ZnCu2Ba [Pmmn, no. 59] by r2SCAN meta-GGA => volume of the conventional unit cell (8 atoms) 178.9 Å³
IrOsTb6 [P21/m, no. 11] by GGA-PBEsol => volume of the conventional unit cell 412.2 Å³, number of formula units Z 2
half-Heusler yttrium platinum antimonide by r²SCAN+SOC => volume of the conventional unit cell (Z = 4) 284.8 Å³
Mo5NbW2 [C2/m, no. 12] by r2SCAN meta-GGA => volume of the conventional unit cell (Z = 2) 255.3 Å³
PtTa3B4 [Pmmm, no. 47] by optPBE-vdW => volume of the conventional unit cell (Z = 1) 89.98 Å³
Fe3KO6 [Cmcm, no. 63] by r²SCAN+U => volume of the conventional unit cell (40 atoms) 578.4 Å³, volume per atom 14.46 Å³
lithium indium oxide (LiInO2) [P4/mmm, no. 123] by rev-vdW-DF2 => volume of the conventional unit cell (4 atoms) 41.69 Å³
TaTe [P4/nmm, no. 129] by r²SCAN+rVV10 => volume of the conventional unit cell (Z = 2) 95.08 Å³
BaSnO3 [R-3c] by r2SCAN meta-GGA => volume of the conventional unit cell (hexagonal axes, 30 atoms) 422.9 Å³, volume per atom 14.10 Å³
LiLaSiS4 [Ama2] by r2SCAN meta-GGA => volume of the conventional unit cell (Z = 4) 617.1 Å³, volume per atom 22.04 Å³
ReCr2O6 [P42/mnm, no. 136] by r²SCAN+U => volume of the conventional unit cell (18 atoms) 184.9 Å³, volume per atom 10.27 Å³
OsV6Ge [Pm-3, no. 200] by r2SCAN meta-GGA => volume of the conventional unit cell (Z = 1) 106.9 Å³
Au3Ti2 [Cmcm, no. 63] by EAM (force field) => volume of the conventional unit cell (20 atoms) 355.9 Å³
MgB2C2 [Pnnm, no. 58] by r2SCAN meta-GGA => volume of the conventional unit cell (Z = 2) 91.72 Å³
Zn4MgS3Se2 [R3m, no. 160] by GGA-PBE => volume of the conventional unit cell (hexagonal axes) 677.0 Å³, number of formula units Z 3
barium monogermanide (BaGe) [Cmcm, no. 63] by GGA-PBE => volume of the conventional unit cell 270.3 Å³, number of formula units Z 4